Simulation summary

- Mn5B2Ga [#140]: r2SCAN cell volume V (32 atoms) 346.6 Å³
- Au3Ho [#12]: r2SCAN volume of the conventional unit cell 467.5 Å³, number of atoms in the cell 24, volume per atom 19.48 Å³
- Nb4Zr [#12]: PET-OMAD-S (machine-learned potential) cell volume (10 atoms) 182.6 Å³
- Cs2PS5 [#2]: r²SCAN+rVV10 unit cell volume (Z = 2) 488.8 Å³, volume per atom 30.55 Å³
- alpha′-FeCo: PBEsol volume of the unit cell 21.93 Å³, number of formula units Z 1, volume per atom 10.96 Å³
- 3C-Ag: SCC-DFTB (tight binding) conventional cell volume 77.06 Å³, number of atoms in the cell 4
- BiNa2PO6 [#148]: PBE conventional cell volume (hexagonal axes, Z = 3) 337.3 Å³, volume per atom 11.24 Å³
- TlCaO6Cl [#149]: MACE-MPA-0 (machine-learned potential) volume of the conventional unit cell 120.6 Å³, number of atoms in the cell 9
- CsAuO [Pnma]: r²SCAN+rVV10 volume of the conventional unit cell (12 atoms) 341.5 Å³
- Al4PAs2Sb [#121]: r2SCAN unit cell volume 379.7 Å³, number of formula units Z 2, volume per atom 23.73 Å³
- ZnLaGeI [#166]: rev-vdW-DF2 volume of the conventional unit cell (hexagonal axes) 699.5 Å³, number of formula units Z 6
- V5Cr2Li5O12 [#1]: r²SCAN+U unit cell volume (24 atoms) 213.8 Å³
- Pb3HgSSe3 [Cm]: HSE06 unit cell volume (16 atoms) 472.8 Å³
- GeCSi6 [Pm]: GFN1-xTB (tight binding) cell volume 153.8 Å³, number of formula units Z 1, volume per atom 19.22 Å³
- ZnPrLi4Sb3 [#160]: r²SCAN+rVV10 volume of the conventional unit cell (hexagonal axes, 27 atoms) 610.2 Å³, volume per atom 22.60 Å³
- Co2Ac2O3Se2 [#139]: r2SCAN unit cell volume 324.9 Å³, number of formula units Z 2
- Al2Hf [#141]: r2SCAN unit cell volume 417.8 Å³, number of atoms in the cell 24
- ordered AgGa0.5Al0.5S2 [#40]: SevenNet-l3i5+D3(BJ) (machine-learned potential) volume of the unit cell (32 atoms) 682.0 Å³
- MoZrGeSi3 [#38]: WC volume of the unit cell 181.8 Å³, number of atoms in the cell 12
- PtPdP4 [#2]: r2SCAN volume of the unit cell 99.54 Å³, number of formula units Z 1
- InZrSc5Sn [Amm2]: HSE06 conventional cell volume 367.3 Å³, number of formula units Z 2, volume per atom 22.96 Å³
- Tc2ZrHf [#225]: r2SCAN unit cell volume 278.2 Å³, number of formula units Z 4
- Ag2EuSi2 [#69]: PBEsol unit cell volume 372.2 Å³, number of formula units Z 4
- AlMgBr6 [#225]: LDA unit cell volume (Z = 4) 1022 Å³